Simulation summary

When YGaCl₄ in C2/m is calculated with rVV10, the unit cell volume (Z = 2) is 345.2 Å³.

When BeCd2HgS4 in I-42m is calculated with DFT-r2SCAN, the unit cell volume (Z = 2) is 355.6 Å³.

When InAlPBi in R3m is calculated with DFT-r2SCAN, the unit cell volume (hexagonal axes) is 342.4 Å³ and the number of formula units Z is 3.

When Hg₃Cu in I4/mmm is calculated with PET-MAD-S 1.6 (machine-learned potential), the unit cell volume (8 atoms) is 160.4 Å³ and the volume per atom is 20.05 Å³.